First-principles data

We ran r²SCAN+rVV10 on Ni₂VTe₃ (space group P2₁/m) and found that its maximum local magnetic moment is 1.24 μ_B, its net magnetization is 0.00 T and its abs(P(EF)) is 0.00 %.
We ran r²SCAN on Cr2MoO6 (space group Pbcn) and found that its maximum local magnetic moment is 2.22 μ_B, its net magnetization is 0.00 T and its ferromagnetic stabilization energy relative to the lowest competing magnetic order is -16 meV per magnetic atom.
We ran r²SCAN on CsFe₆Co₁₄As₆ (space group P3̄m1) and found that its maximum local magnetic moment is 2.84 μ_B, its net magnetization is 1.23 T, its abs(P(EF)) is 32 % and its ferromagnetic stabilization energy relative to the lowest competing magnetic order is 41 meV per magnetic atom.
We ran r²SCAN on AlMo₃O₆ (space group R32) and found that its maximum local magnetic moment is 1.34 μ_B and its net magnetization is 0.00 T.
When CeThN2 (space group R-3m) is calculated with r²SCAN (remark: the magnetic order is undecided), the maximum local magnetic moment is 0.71 μ_B, the net magnetization is 0.00 T, the abs(P(EF)) is 0.00 % and the ferromagnetic stabilization energy relative to the lowest competing magnetic order is -4 meV per magnetic atom.
We ran r²SCAN+rVV10 on VGe₂ (space group P6₂22) and found that its maximum local magnetic moment is 0.42 μ_B, its net magnetization is 0.11 T, its abs(P(EF)) is 34 % and its ferromagnetic stabilization energy relative to the lowest competing magnetic order is 7 meV per magnetic atom.
We ran r²SCAN on SrMo₂O₆ (space group P1) and found that its maximum local magnetic moment is 0.26 μ_B, its net magnetization is 0.00 T and its abs(P(EF)) is 13 %.
When SrLaZnRuO6 (space group Pc) is calculated with r²SCAN, the maximum local magnetic moment is 1.55 μ_B, the net magnetization is 0.00 T and the ferromagnetic stabilization energy relative to the lowest competing magnetic order is -17 meV per magnetic atom.